{"formula": "MgZrNiRh", "sg": "F-43m", "xc": "r2SCAN", "orbital-resolved DOS at E_F for Zr 4d (eV⁻¹ per Zr atom)": 0.69, "orbital-resolved DOS at E_F for Ni 3d (eV⁻¹ per Ni atom)": 0.71, "orbital-resolved DOS at E_F for Rh 4d (eV⁻¹ per Rh atom)": 0.48}
{"formula": "LaInTeO6", "sg": "P312", "case": "(0001)-oriented surface, a half-occupied layer of La termination above 3 O, from the bulk band edges", "xc": "HSE06", "surface electron affinity (EA) [eV]": 1.41}
{"formula": "NiAgZn4", "sg": "C2/m", "xc": "r2SCAN", "maximum ρλ over the transport axes [×10⁻¹⁶ Ω m²]": 11.8}
{"formula": "Sr2CaP2", "sg": "Cmc21", "case": "hole-type charge carriers", "xc": "r2SCAN + SOC", "Seebeck coefficient S at T = 600 K and doping concentration 1e+18 cm⁻³ [μV/K]": 619, "Seebeck coefficient S at T = 600 K and doping concentration 1e+19 cm⁻³ [μV/K]": 422, "Seebeck coefficient S at T = 600 K and doping concentration 1e+20 cm⁻³ [μV/K]": 233, "Seebeck coefficient S at T = 600 K and doping concentration 1e+21 cm⁻³ [μV/K]": 81}